Calculated properties

| Crystal | Symmetry | Method | Result |
|---|---|---|---|
| NbWO4 | Pmn21 | r2SCAN meta-GGA | volume of the conventional unit cell 137.2 Å³; number of formula units Z 2; volume per atom 11.44 Å³ |
| NiPd4 | #71 | MACE-MPA-0 (machine-learned potential) | volume of the conventional unit cell (10 atoms) 146.3 Å³ |
| RbCa2Y3In2Te8 | C2/m | r2SCAN meta-GGA | volume of the unit cell 1107 Å³; number of formula units Z 2 |
| Rh6CsTe2 | #123 | r²SCAN+rVV10 | cell volume (Z = 1) 186.8 Å³ |